First-principles data

orthorhombic InAlN2 (Pmm2) by PBEsol -> lowest optical phonon at the zone centre (negative if imaginary) 79.19 cm⁻¹, mean linear thermal expansion coefficient at 300 K 3.142 10⁻⁶/K, mean Grüneisen parameter at 300 K 0.682, heat capacity at constant pressure at 300 K 70.76 J/(mol K), entropy at 298.15 K 69.44 J/(mol K)